DFT results

We ran r²SCAN on ScMnFe$_2$C (space group P4/mmm) and found that its unit cell volume is 63.70 Å³ and its number of atoms in the cell is 5.
We ran r2SCAN+rVV10 on CsRbHgBr$_4$ (space group P2$_1$/m) and found that its unit cell volume (Z = 2) is 522.3 Å³.
When Rb$_3$Tl$_3$SnO$_8$ (space group R-3m) is calculated with r²SCAN, the unit cell volume (hexagonal axes) is 782.1 Å³ and the number of atoms in the cell is 45.
When Ca2FeAlO5 (space group Ima2) is calculated with r²SCAN, the unit cell volume (36 atoms) is 430.2 Å³ and the volume per atom is 11.95 Å³.
When GaCrAsO$_6$ (space group P4$_2$nm) is calculated with r2SCAN+U, the unit cell volume (18 atoms) is 170.1 Å³ and the volume per atom is 9.450 Å³.
We ran r2SCANh on ZrAsSe (space group Immm) and found that its unit cell volume is 246.5 Å³ and its number of formula units Z is 4.
We ran r2SCAN+D3(BJ) on chalcopyrite CuGaSe$_2$ and found that its unit cell volume is 343.2 Å³ and its number of atoms in the cell is 16.
We ran r²SCAN on Ti$_4$Zn$_2$O (space group Fd-3m) and found that its unit cell volume is 1539 Å³ and its number of atoms in the cell is 112.
We ran r2SCAN+rVV10 on Sr$_4$Bi$_2$O (space group I4mm) and found that its unit cell volume is 437.2 Å³, its number of formula units Z is 2 and its volume per atom is 31.23 Å³.
When LaGe (space group Pnma) is calculated with GGA-PBEsol, the unit cell volume (8 atoms) is 207.2 Å³.
We ran r2SCAN+U on Mg$_4$Mo$_2$O$_9$ (space group C2/c) and found that its unit cell volume is 638.4 Å³ and its number of formula units Z is 4.
When BaZn2PtAu (space group I4mm) is calculated with HSE06, the unit cell volume (10 atoms) is 224.5 Å³.
When LiZn$_3$Sc$_2$S$_6$ (space group R3m) is calculated with r2SCAN+rVV10, the unit cell volume (hexagonal axes) is 667.8 Å³ and the number of atoms in the cell is 36.
When WRuIrCo (space group Pmmm) is calculated with SevenNet-0 (machine-learned potential), the unit cell volume is 54.83 Å³, the number of formula units Z is 1 and the volume per atom is 13.71 Å³.
When HfNb$_3$P$_4$ (space group Pm-3m) is calculated with r²SCAN, the unit cell volume (Z = 1) is 133.3 Å³ and the volume per atom is 16.66 Å³.
When PaOI (space group R-3m) is calculated with r2SCAN+rVV10, the unit cell volume (hexagonal axes) is 443.2 Å³ and the number of atoms in the cell is 18.
When TbCuSb$_2$ (space group P4/nmm) is calculated with r²SCAN, the unit cell volume is 182.7 Å³ and the number of formula units Z is 2.
When CsCd3AlTe5 (space group Cm) is calculated with r²SCAN, the unit cell volume is 724.6 Å³, the number of formula units Z is 2 and the volume per atom is 36.23 Å³.
We ran r2SCAN+rVV10 on SbAsTe$_2$Se (space group C2/m) and found that its unit cell volume is 584.0 Å³, its number of formula units Z is 4 and its volume per atom is 29.20 Å³.
We ran r²SCAN on Cs(BF4)2 (space group C2/m) and found that its unit cell volume is 361.7 Å³ and its number of formula units Z is 2.
We ran r²SCAN on La$_4$C$_2$N$_5$ (space group C2/m) and found that its unit cell volume is 319.4 Å³ and its number of formula units Z is 2.
We ran r²SCAN on LiCd$_3$Co$_4$Mn$_8$S$_{16}$ (space group P-4m2) and found that its unit cell volume is 673.3 Å³, its number of formula units Z is 1 and its volume per atom is 21.04 Å³.
We ran vdW-DF3-opt1 on Hf$_4$Ru$_5$Ga (space group P4/mmm) and found that its unit cell volume is 159.6 Å³ and its number of formula units Z is 1.
We ran PET-MAD-S 1.6 (machine-learned potential) on ZrWO$_5$ (space group Pmm2) and found that its unit cell volume (Z = 2) is 186.8 Å³ and its volume per atom is 13.35 Å³.